DFT results

Calculations on SnYF7 in P2_1/m with GGA-PBE yield a magnetic moment of 0.00 μB/formula unit.
With r²SCAN, we obtain for Co5TiSi2 in P4/mmm a magnetic moment of 6.33 μB/formula unit.
With r²SCAN, we obtain for OsMo4Ta3Hf4 in P4/mmm a magnetic moment of 0.00 μB/formula unit.
With LAK, we obtain for FeCo in Pm-3m a magnetic moment of 4.86 μB/formula unit.
With r²SCAN, we obtain for ScHO in P2_1/c a magnetic moment of 0.00 μB/formula unit.
Calculations on NiAuBaF6 in C2 with HSE (remark: another spin order may be lower) yield a magnetic moment of 1.00 μB/formula unit.
With GGA-PBE, we obtain for Gd2Cl3 (gadolinium sesquichloride) in C2/m a magnetic moment of 0.00 μB/formula unit.
Calculations on Ni15S32 in R-3 with r²SCAN yield a magnetic moment of 2.16 μB/formula unit.
Calculations on Pt4Ni3Co in I4/mmm with MS0 yield a magnetic moment of 6.51 μB/formula unit.
Calculations on rhombohedral cadmium metastannate with r2SCAN+U yield a magnetic moment of 0.00 μB/formula unit.
With r2SCAN+U+rVV10, we obtain for TiNi2BiO6 in P1 a magnetic moment of 0.00 μB/formula unit.
With r²SCAN, we obtain for W4TaC5 in P6_3/mmc a magnetic moment of 0.00 μB/formula unit.